Computed values

Crystal; Symmetry; System; Method; Remark; Result
MgLaYAl intermetallic; F-43m, no. 216; -; DFT-LDA; -; "average DOS within approximately ±0.2 eV of the Fermi level 0.728 states/eV per atom; average vF 2.646 10⁵ m/s"
scandium yttrium phosphide ScY2P; R-3m, no. 166; -; DFT (PBEsol); -; "average DOS within approximately ±0.2 eV of the Fermi level 1.525 states/eV per atom; average vF 1.699 10⁵ m/s; polycrystalline shear modulus in the Voigt-Reuss-Hill approximation 24.64 GPa; aggregate Young's modulus Y (VRH) 63.31 GPa; single-crystal elastic constant C11 98.58 GPa; single-crystal elastic constant C12 29.78 GPa"
titanium tungsten selenide TiWSe4; P2/m, no. 10; -; rVV10; -; "average DOS within approximately ±0.2 eV of the Fermi level 0.621 states/eV per atom; polycrystalline shear modulus in the Voigt-Reuss-Hill approximation 26.79 GPa; aggregate Young's modulus Y (VRH) 66.72 GPa; Voigt-Reuss-Hill Poisson ratio ν_VRH 0.245"
Ga2GeBi; I-42d, no. 122; (110)-oriented surface, 4.2 Å thick; DFT (PBEsol); -; average DOS within approximately ±0.2 eV of the Fermi level 0.243 states/eV per atom
Sr2Ag6Sn; P-3m1; -; r2SCAN+D3(BJ)-ATM; -; average DOS within approximately ±0.2 eV of the Fermi level 0.431 states/eV per atom
BaSnBi2; Cmcm; (010) surface, 12.3 Å film; DFT (r2SCAN); -; average DOS within approximately ±0.2 eV of the Fermi level 0.334 states/eV per atom
Fe5Pt4Co intermetallic; P4/mmm, no. 123; -; hybrid DFT (HSE06); -; "average DOS within approximately ±0.2 eV of the Fermi level 0.408 states/eV per atom; spin polarisation near the Fermi level -53.39 %; largest local spin magnetic moment μ_spin 3.560 μ_B"
Nb3IrPdIn3; P-6; -; DFT-LDA; -; average DOS within approximately ±0.2 eV of the Fermi level 0.707 states/eV per atom
CsCl-type CdDy; -; (110)-oriented surface, 5.3 Å thick; DFT (PBEsol); doubtful; average DOS within approximately ±0.2 eV of the Fermi level 4.406 states/eV per atom
Sc2HfGa intermetallic; P4/mmm, no. 123; -; DFT (PBEsol); -; "average DOS within approximately ±0.2 eV of the Fermi level 0.925 states/eV per atom; average vF 2.801 10⁵ m/s; polycrystalline shear modulus in the Voigt-Reuss-Hill approximation 52.51 GPa; aggregate Young's modulus Y (VRH) 130.6 GPa; single-crystal elastic constant C11 149.2 GPa; single-crystal elastic constant C12 34.67 GPa"
Ru2AgCu3 intermetallic; Amm2, no. 38; -1.5% [001] uniaxial strain; DFT (r2SCAN); -; "average DOS within approximately ±0.2 eV of the Fermi level 1.047 states/eV per atom; total energy per atom referenced to zero strain 1.440 meV per atom; uniaxial stress σ (positive in tension) -2.316 GPa"
Mg3Lu4Al intermetallic; P4/mmm, no. 123; biaxially strained by +2.4% in the (001) plane; DFT (PBEsol); -; "average DOS within approximately ±0.2 eV of the Fermi level 0.869 states/eV per atom; total energy per atom referenced to zero strain 4.149 meV per atom; mean biaxial stress (tension positive) 1.274 GPa"
YScIrNi intermetallic; F-43m, no. 216; (110)-oriented surface, 9.2 Å thick; DFT (r2SCAN); -; average DOS within approximately ±0.2 eV of the Fermi level 0.578 states/eV per atom
LuIr; P63/mmc; +1.2% uniaxial strain along [0001]; HSE12s; -; "average DOS within approximately ±0.2 eV of the Fermi level 0.406 states/eV per atom; average vF 4.279 10⁵ m/s; total energy per atom referenced to zero strain 0.491 meV per atom; uniaxial stress σ (positive in tension) 0.836 GPa"
niobium selenide Nb2Se; P4/nmm, no. 129; biaxially strained by -2% in the (001) plane; SOGGA; -; average DOS within approximately ±0.2 eV of the Fermi level 0.771 states/eV per atom
TaZnAl intermetallic; P4/nmm, no. 129; -; sX-LDA; -; average DOS within approximately ±0.2 eV of the Fermi level 0.416 states/eV per atom